First-principles data

| crystal | symmetry | case | functional | remark | result |
|---|---|---|---|---|---|
| AgHf4N3 | #166 | - | DFT (r2SCAN) | - | density 12.98 g/cm³; energy above competing phases 70 meV/atom; cohesive energy 6.75 eV/atom; states at Fermi level 0.21 per eV per atom |
| La2NiSb | #62 | -1% uniaxial strain along [001] | PBEsol+DMFT | - | largest lasting moment of a d shell in the paramagnet 0.062 μB; largest instantaneous moment of a d shell 1.024 μB; mass enhancement of the quasiparticles 1.090 |
| Ba2ZrMoO6 | #123 | - | hybrid DFT (HSE06) | - | formation energy -2.9 eV/atom |
| Y2NF3 | #115 | - | DFT (r2SCAN) | - | bulk modulus 126 GPa |
| Ti2Bi | #139 | - | DFT (r2SCAN) | - | states at the Fermi level 0.60 per eV per atom |
| Zr2FeH5 | #130 | - | DFT (r2SCAN) | - | field gradient Vzz (Zr) 1.96 ×10²¹ V/m²; field gradient's asymmetry (Zr) 0.48; quadrupole coupling size (Zr) 8.33 MHz; highest NQR line (Zr) 2.40 MHz; field gradient Vzz (Fe) -0.74 ×10²¹ V/m²; field gradient's asymmetry (Fe) 0.00 |
| Tl2YUS4 | P2/m | - | hybrid DFT (HSE06) | - | theoretical least direct gap 0.99 eV |
| Ni7AuIn4 | #187 | - | AM05 | - | density of states within about 0.4 eV of the Fermi level 0.766 states/eV per atom |
| Rb2ZnH4 | #139 | - | DFT-PBEsol | - | lowest optical phonon at the zone centre (negative if imaginary) -165.9 cm⁻¹; mean electronic relative permittivity 4.782; long-wavelength refractive index (mean over directions) 2.187; birefringence (extraordinary less ordinary index) -0.227 |
| ordered Si3.5Ge1.5C2 | #1 | - | BEEF-vdW | - | density of states within about 0.4 eV of the Fermi level 0.142 states/eV per atom |
| Cs2ZnF5 | #123 | - | MACE-MPA-0 (machine-learned potential) | without LO-TO splitting | highest zone-center phonon frequency 445 cm-1 |
| malayaite (CaSnSiO5) | - | p-type conduction | r2SCAN+SOC | - | Seebeck coefficient at 600 K (doping 1e+18 per cm³) 768 μV/K; Seebeck coefficient at 600 K (doping 1e+19 per cm³) 569 μV/K; Seebeck coefficient at 600 K (doping 1e+20 per cm³) 371 μV/K; Seebeck coefficient at 600 K (doping 1e+21 per cm³) 171 μV/K |